DFT results

When In$_3$SnBi in P2$_1$/m is calculated with r²SCAN+rVV10, the elastic constant (C44) is 15.6 GPa, the elastic constant (C55) is 43.3 GPa, the elastic constant (C66) is 16.2 GPa, the elastic constant (C15) is 10.7 GPa, the elastic constant (C25) is -22.3 GPa and the elastic constant (C35) is 13.3 GPa.